[HSE] SnPbTi2O6 (I4mm): calculated band gap = 2.3 eV
[r2SCAN+rVV10] PaHBrCl (R3m): states at Fermi level with spin-orbit coupling = 0.04 per eV per atom
[r2SCAN+U and HSE06] iron titanium trioxide (Cc): static dielectric constant = 25
[r2SCAN+rVV10 with HSE06 band edges] I4/mmm VNi3(112) on top of P63/mmc BN(0001) (remark: this method failed a lab check: a barrier's change between two metals on one substrate): electron barrier = 2.33 eV, hole barrier = 3.19 eV
[r2SCAN with HSE06 band edges] RuO2 on Si(111) (remark: this method failed its lab check): electron barrier = 0.32 eV, hole barrier = 0.80 eV
[r²SCAN] Ga2 La1 Sr1 (P21/m): shear modulus = 24.5 GPa, Young's modulus = 61.0 GPa, Poisson ratio = 0.24, density = 5.13 g/cm³, hydrostatic bulk modulus = 39.2 GPa, universal anisotropy index = 0.45
[MEAM (force field)] Al4 Co3 (I4/mmm) (remark: doubtful: it relaxed to a cell whose proportions differ from the given one's by over 8%): volume = 13 Å³ per atom
[r2SCAN+rVV10 with HSE06 band edges] copper aluminium ditelluride (I-42d), V_Te center (remark: further charges may be stable): zero phonon line (electron capture at charge 0) = 1.20 eV, relaxation energy (electron capture at charge 0) = 0.88 eV
[r²SCAN] Ga1 Rh1 V2 (P4/mmm): formation energy = -0.4 eV per atom
[GGA-PBEsol] Al1 C1 Y1 (Cmcm): volume = 16 Å³ per atom
[r²SCAN] HoTi2Ga4 (I4/mmm): bulk modulus = 104 GPa
[r²SCAN] NiAu3Zn6 (P21/m): states at Fermi level with spin-orbit coupling = 0.30 per eV per atom
[r²SCAN] Al2 Ca5 O14 Si3 (C2/c): bulk modulus = 172 GPa
[r2SCAN with HSE06 band edges] Ca4 Nb2 O9 (P21/c), V_O center, Wyckoff 4e, x = 0.15, y = 0.67, z = 0.6 (remark: further charges may be stable; By its imaginary polar vibration the perfect crystal would distort at 0 K, and these numbers are for the undistorted form): emission width at 300 K (hole capture at charge +1) = 0.68 eV
[r2SCAN+rVV10] amorphous Si0.63Al0.21Y0.1B0.06O0.797N0.679 (remark: a learned potential made the glass): density = 3.044 g/cm³, Young's modulus = 145.786 GPa, mean coordination of the cations = 4.248, mean bond length = 1.818 Å, formation energy = -2.135 eV/atom
[r²SCAN] interface between largely disordered Ba3Y and HfSiO4, with 2 O/nm² at the interface (remark: a learned potential made the glass): work function of the parted electrode = 2.405 eV, unrelaxed work of separation = 2.719 J/m²
[HSE] corundum-type Mg4Nb2O9: calculated band gap = 5.4 eV
[r2SCAN+rVV10 with HSE06 band edges] K3Na2SnP3 (Cmce), P vacancy, site 16g at 0.16 0.22 0.6, in the growth that favours it most (remark: further charges may be stable): formation energy with Fermi level in mid gap = 0.51 eV
[DFT-LDA] Al1 Au2 Ti1, thin film exposing the (110) face, thickness t ≈ 9 Å: net magnetic moment = 0.2 μB per atom
[r²SCAN] As1 Hf1 Na1 O5 (C2/c): volume = 13 Å³ per atom
[r²SCAN] cadmium orthosilicate (Fddd), absolute temperature 300 K: frequency below which heat is carried in 100 nm grains (50%) = 64 cm-1, frequency below which heat is carried in 100 nm grains (90%) = 228 cm-1
[r²SCAN] 2H-silver gallate (P63/mmc), absolute temperature 600 K: lattice thermal conductivity = 9.9 W/(m K), isotopically pure lattice thermal conductivity = 9.9 W/(m K), lattice thermal conductivity in 100 nm grains = 7.6 W/(m K), lattice thermal diffusivity = 3.0 mm²/s, isochoric heat capacity = 3.25 MJ/(m³ K), heat capacity weighted anharmonic linewidth percent of frequency = 3.5
[HSE] YRuAl11 (P-1), neutral Y-on-Al antisite (next to 10 Al), 26-atom cell, from the pure elements (remark: doubtful: it includes the strain energy of another functional's geometry): formation energy = 0.7 eV
[r2SCAN+rVV10] C9H16B9NO (P-1): bulk modulus = 12 GPa